First-principles data

At the r2SCAN+rVV10 level, melt-quenched amorphous Sn$_{23.7}$Si$_{7.1}$Ga$_3$O$_{66.2}$ (remark: a learned potential made the glass) shows a specific heat capacity in the harmonic approximation at 100 K of 0.171 J g⁻¹ K⁻¹, a specific heat capacity in the harmonic approximation at 150 K of 0.256 J g⁻¹ K⁻¹, a specific heat capacity in the harmonic approximation at 200 K of 0.324 J g⁻¹ K⁻¹, a specific heat capacity in the harmonic approximation at 250 K of 0.376 J g⁻¹ K⁻¹, a specific heat capacity in the harmonic approximation at room temperature of 0.417 J g⁻¹ K⁻¹ and a specific heat capacity in the harmonic approximation at 400 K of 0.471 J g⁻¹ K⁻¹. According to r2SCAN+rVV10, P-3m1 La2O3(01-11) on I4/mmm Th2N2Te(101) has a work of separation per unit area of 1.40 J m⁻², a shortest interatomic distance across the interface of 2.36 Å and an interface dipole of -0.00718 eV. According to r2SCAN+U, MnO$_4$Rb$_2$ (space group Pnma) has a formation enthalpy of -1.69 eV/atom. According to r2SCAN, tetragonal Fr2AsBr5 (space group I4mm) has a r²SCAN bandgap excluding SOC of 2.81 eV. At the HSE06 level, SrSnVO5 (space group C2/c) shows a calculated VBM–CBM gap of 2.77 eV. At the r2SCAN level, BaIn$_6$Ni (space group P4/mmm) shows a reflectance at 450 nm of 61 %, a reflectance at 550 nm of 62 %, a reflectance at 633 nm of 57 % and a reflectance at 650 nm of 56 %. According to r2SCAN, Fe$_6$NiPt (space group Cmmm) has an abs(m$_{spin}$) on Ni (SOC) of 0.99 μ_B, an abs(m$_{spin}$) on Pt (SOC) of 0.55 μ_B and a net μ$_{spin}$ (SOC) of 18.67 μB per formula unit. According to HSE06, Bi$_2$MgO$_6$Rh (space group P2$_1$/c) has a calculated smallest valence-to-conduction band separation at the same k-point of 0.69 eV. At the PET-OMat-S+D3(BJ) (machine-learned potential) level, BeHgS$_5$Zn$_3$ (space group R3m) (remark: without LO-TO splitting) shows a top zone-centre optical mode of 605 cm-1. According to LDA, Cu substituting for Si in CdI2-type SiS2 (space group P-3m1) (1 in 9) (remark: doubtful) has a cell spin magnetic moment of 0.002 μ_B and a max. atomic spin moment m$_s$ of 0.000 μ_B. At the r2SCAN+rVV10 level, F$\bar{4}$3m ZnSe(110)/Cmcm BaCu$_4$S$_3$(011) shows a work of separation per unit area of 0.584 J m⁻², a shortest interatomic distance across the interface of 2.30 Å and an interface dipole of 0.118 eV. According to r2SCAN+rVV10, melt-quenched amorphous germanium-silicon-sulfur (21 at.% Ge, 18 at.% Si and 61 at.% S) (remark: a learned potential made the glass) has a mass density of 2.54 g/cm3.